Simulation summary

| compound | symmetry | method | remark | result |
|---|---|---|---|---|
| trigonal GaInPtCa$_{2}$As$_{3}$ | P3m1 | r²SCAN+rVV10 | - | bulk modulus B 68 GPa |
| rhombohedral Cs$_{2}$Pb$_{3}$PoC$_{2}$O$_{6}$F$_{2}$ | R3m | PBE0 | - | magnetization M 0.00 μB per atom |
| monoclinic CoNiCuF$_{6}$ | C2/c | r²SCAN+U | - | calculated min. direct gap 1.05 eV |
| a-GeSbTeSe (atomic ratio Ge:Sb:Te:Se = 34:23:22:21) | - | r²SCAN with HSE06's shift | a learned potential made the glass; this method failed a lab check: Tauc gap, between like materials | calculated Tauc optical gap 0.354 eV |
| monoclinic AcTl$_{2}$SbTe$_{4}$ | P2/m | r²SCAN+rVV10 | - | conduction-band effective mass along b 0.098 m₀; m$_{e}$* at 4° from [101] 0.16 m₀; m$_{e}$* at 7° from [10$\bar{1}$] 0.88 m₀ |
| NaFe(PO4)F | Pbcn | r²SCAN+U | - | highest spin moment in any atom-centred sphere 3.98 μB; altermagnetic stabilisation energy, min E$_{other}$ − min E$_{AM}$ -6.2 meV per magnetic atom |
| tetragonal Al$_{2}$RhSc$_{3}$ | P4/mmm | r2SCAN meta-GGA | - | σ$_{abs}$/V for a small spherical nanoparticle in water at λ = 400–700 nm 16 μm²/μm³; σ$_{abs}$/V for a small spherical nanoparticle in water at λ = 700–1350 nm 4.4 μm²/μm³ |
| hexagonal SnTi$_{3}$B | P6$_{3}$/mmc | r2SCAN meta-GGA | - | bare conduction-electron plasma energy E$_{p}$ 2.65 eV; lowest principal unscreened plasma frequency 2.25 eV; lowest plasmon excitation energy 17.61 eV; solar absorptance of an opaque sample 48 %; T$_{vis}$ of a 10 nm film 32 %; hyperbolic window width 0.00 eV |